Simulation summary

ZnAu2F8 (P21/c, No. 14), missing F atom (v_F), at (0.07, 0.1, 0.19) on a 4e lattice site
functional: r²SCAN with HSE06 band edges
remark: further charges may be stable
(1+/0) charge transition level above the VBM: 1.52 eV
(1+/0) charge transition level below the CBM: 2.40 eV
(0/1-) charge transition level above the VBM: 3.79 eV
(0/1-) charge transition level below the CBM: 0.13 eV

Bi2O2(SeO4) (Ccce, No. 68), missing O atom (v_O), 16i position, fractional coordinates 0.16, 0.18, 0.41
functional: r²SCAN with HSE06 band edges
remark: further charges may be stable
(2+/0) charge transition level above the VBM: 1.14 eV
(2+/0) charge transition level below the CBM: 2.39 eV

rutile SnO2, Ta-N pair (Ta_Sn–N_O)
functional: r2SCAN meta-GGA
remark: N_O–Ta_Sn(+6) may not be converged; the host may rearrange around N_O–Ta_Sn(+6)
(6+/1+) charge transition level above the VBM: -0.36 eV

Ca3Al2O6 (I4/mmm), Al on Ca's site, site 2a at 0 0 0
functional: r²SCAN with HSE06 band edges
(1+/0) charge transition level above the VBM: 3.70 eV
(1+/0) charge transition level below the CBM: 0.50 eV

CsCdAsSe3 (P21/c, No. 14), Sn substituting for As (Sn_As)
functional: r²SCAN+rVV10 with HSE06 band edges
(0/1-) charge transition level above the VBM: 1.25 eV
(0/1-) charge transition level below the CBM: 1.58 eV

AgBi4F13 (I-4, No. 82), O substituting for F (O_F), Wyck. 2c, x/a = 0, y/b = 0.5, z/c = 0.25
functional: r²SCAN with HSE06 band edges
remark: further charges may be stable
(0/1-) charge transition level above the VBM: 1.49 eV
(0/1-) charge transition level below the CBM: 4.18 eV

wurtzite ZnO (P63mc, No. 186), interstitial Cu (Cu_i)
functional: DD-RSH-CAM
(2+/1+) charge transition level above the VBM: 2.73 eV
(2+/1+) charge transition level below the CBM: 1.19 eV
(1+/0) charge transition level above the VBM: 3.89 eV
(1+/0) charge transition level below the CBM: 0.03 eV

Ag3NbS4 (P-43m, No. 215), Ag self-interstitial (Ag_i)
functional: HSE06 hybrid DFT
remark: further charges may be stable
(1+/0) charge transition level above the VBM: 1.91 eV
(1+/0) charge transition level below the CBM: 0.65 eV

chalcopyrite BeSiN2 (I-42d), interstitial N
functional: HSE06 hybrid DFT
(2+/1+) charge transition level above the VBM: 0.74 eV
(2+/1+) charge transition level below the CBM: 4.13 eV
(1+/0) charge transition level above the VBM: 2.37 eV
(1+/0) charge transition level below the CBM: 2.50 eV
(0/1-) charge transition level above the VBM: 3.67 eV
(0/1-) charge transition level below the CBM: 1.20 eV

InGaZnO4 (P2/m), W on In's site next to a vacancy of In, an ordered alloy
functional: PBE0
(2+/1+) charge transition level above the VBM: 0.68 eV
(1+/0) charge transition level above the VBM: 1.22 eV
(0/1-) charge transition level above the VBM: 3.29 eV

BaMg3TiN4 (Cm), Dy on Ba's site
functional: HSE06 hybrid DFT
remark: further charges may be stable; 4f levels left out
(1+/0) charge transition level above the VBM: 2.86 eV
(1+/0) charge transition level below the CBM: 0.46 eV

HfZrO4 (Pc, No. 7), Ta-F pair (Ta_Hf–F_O), long-range-ordered alloy
functional: PBE0
remark: F_O–Ta_Hf(-6) may not be converged; some electrons of F_O–Ta_Hf(-6) may be the host's own
(2-/6-) charge transition level above the VBM: 5.84 eV

beta-Si3N4, C substituting for Si (C_Si)
functional: DD-RSH-CAM
(1-/2-) charge transition level above the VBM: 5.03 eV
(1-/2-) charge transition level below the CBM: 1.89 eV

matlockite-type SrClF (P4/nmm), O on F's site
functional: HSE06 hybrid DFT
(2+/1+) charge transition level above the VBM: 0.19 eV
(2+/1+) charge transition level below the CBM: 7.17 eV
(1+/0) charge transition level above the VBM: 2.15 eV
(1+/0) charge transition level below the CBM: 5.22 eV
(0/1-) charge transition level above the VBM: 2.58 eV
(0/1-) charge transition level below the CBM: 4.78 eV

AgCu3O2 (R-3m, No. 166), interstitial H (H_i)
functional: HSE06 hybrid DFT
(1+/0) charge transition level above the VBM: 1.35 eV
(1+/0) charge transition level below the CBM: 0.60 eV
(0/1-) charge transition level above the VBM: 1.91 eV
(0/1-) charge transition level below the CBM: 0.04 eV

BaZn2O3 (Immm, No. 71), N substituting for O (N_O), Wyckoff 4j, x = 0.5, y = 0, z = 0.21
functional: HSE06 hybrid DFT
(3+/2+) charge transition level above the VBM: 0.54 eV
(3+/2+) charge transition level below the CBM: 2.61 eV
(2+/0) charge transition level above the VBM: 0.82 eV
(2+/0) charge transition level below the CBM: 2.33 eV
(0/1-) charge transition level above the VBM: 1.12 eV
(0/1-) charge transition level below the CBM: 2.03 eV

AgCuGa2Te2Se2 (C2, No. 5), missing Se atom (v_Se)
functional: r²SCAN+rVV10 with HSE06 band edges
(0/1-) charge transition level above the VBM: 1.07 eV
(0/1-) charge transition level below the CBM: 0.12 eV
(1-/2-) charge transition level above the VBM: 1.07 eV
(1-/2-) charge transition level below the CBM: 0.12 eV

HfTi3O8 (P-1), interstitial H
functional: DD-RSH-CAM
(1+/0) charge transition level above the VBM: 3.39 eV

AgHg2GaS4 (I-42m), Hg vacancy
functional: HSE06 hybrid DFT
remark: further charges may be stable
(4+/2+) charge transition level above the VBM: 0.23 eV
(4+/2+) charge transition level below the CBM: 0.96 eV
(2+/0) charge transition level above the VBM: 0.60 eV
(2+/0) charge transition level below the CBM: 0.59 eV
(0/2-) charge transition level above the VBM: 0.60 eV
(0/2-) charge transition level below the CBM: 0.59 eV

GeO (Pca21, No. 29), interstitial H (H_i)
functional: HSE06 hybrid DFT
(1+/1-) charge transition level above the VBM: 1.32 eV
(1+/1-) charge transition level below the CBM: 1.39 eV

4H-SiC (P63mc, No. 186), B substituting for C (B_C)
functional: r2SCAN meta-GGA
(1+/0) charge transition level above the VBM: -0.10 eV
(0/1-) charge transition level above the VBM: 0.34 eV
measured: SiC (4H, P63mc): defect level above the valence band = 0.35 eV (for B, acceptor, shallow level)

MgSeO4 (Pnma), Al on Mg's site
functional: r²SCAN with HSE06 band edges
(1-/2-) charge transition level above the VBM: 4.78 eV
(1-/2-) charge transition level below the CBM: 0.84 eV
(2-/3-) charge transition level above the VBM: 5.11 eV
(2-/3-) charge transition level below the CBM: 0.52 eV

KAsF6 (R-3m), Nd on K's site
functional: DD-RSH-CAM
remark: further charges may be stable; 4f levels left out
(2+/0) charge transition level above the VBM: 8.34 eV
(2+/0) charge transition level below the CBM: 4.88 eV

InGa3Se4 (P63mc, No. 186), missing Ga atom (v_Ga), Wyckoff position 2a (0, 0, 0.08)
functional: r²SCAN+rVV10 with HSE06 band edges
(0/1-) charge transition level above the VBM: 0.06 eV
(0/1-) charge transition level below the CBM: 1.49 eV

BaAg2SnSe4 (I222, No. 23), N substituting for Se (N_Se)
functional: r²SCAN+rVV10 with HSE06 band edges
(0/1-) charge transition level above the VBM: 0.03 eV
(0/1-) charge transition level below the CBM: 0.83 eV

TeSe5 (C2), P on Se's site, site 2b at 0 0.95 0.5
functional: DD-RSH-CAM
(1+/1-) charge transition level above the VBM: 0.55 eV
(1+/1-) charge transition level below the CBM: 0.80 eV

monoclinic HfO2 (P21/c, No. 14), N substituting for O (N_O)
functional: HSE06 hybrid DFT
remark: the host may rearrange around N_O(+6); N_O(+6) may not be converged; N_O(+5) may not be converged
(6+/5+) charge transition level above the VBM: 0.22 eV
(6+/5+) charge transition level below the CBM: 5.47 eV

Sn2TeS3 (C2/m, No. 12), F substituting for Te (F_Te)
functional: r²SCAN+rVV10 with HSE06 band edges
remark: further charges may be stable
(1+/0) charge transition level above the VBM: 1.03 eV
(1+/0) charge transition level below the CBM: 0.03 eV

CaAl2Si2-type BaCd2As2 (P-3m1, No. 164), missing Cd atom (v_Cd)
functional: HSE06 hybrid DFT
remark: further charges may be stable
(2+/0) charge transition level above the VBM: 0.01 eV
(2+/0) charge transition level below the CBM: 0.98 eV
(0/1-) charge transition level above the VBM: 0.01 eV
(0/1-) charge transition level below the CBM: 0.97 eV
(1-/2-) charge transition level above the VBM: 0.05 eV
(1-/2-) charge transition level below the CBM: 0.93 eV

Pb4O(BO3)(PO4) (P21/c), C on O's site, site 4e at 0.21 0.72 0.16
functional: r²SCAN with HSE06 band edges
(4+/3+) charge transition level above the VBM: 1.66 eV
(4+/3+) charge transition level below the CBM: 2.25 eV
(1-/2-) charge transition level above the VBM: 2.14 eV
(1-/2-) charge transition level below the CBM: 1.77 eV

Sr(NO3)2 (Pa-3, No. 205), Y substituting for Sr (Y_Sr)
functional: r²SCAN with HSE06 band edges
(1+/0) charge transition level above the VBM: 4.22 eV
(1+/0) charge transition level below the CBM: 1.66 eV
(0/1-) charge transition level above the VBM: 4.84 eV
(0/1-) charge transition level below the CBM: 1.04 eV

bixbyite In2O3, vacancy-Si pair (v_In–Si_In)
functional: r2SCAN meta-GGA
remark: the host may rearrange around Si_In–v_In(+3); the host may rearrange around Si_In–v_In(+2)
(3+/2+) charge transition level above the VBM: -0.32 eV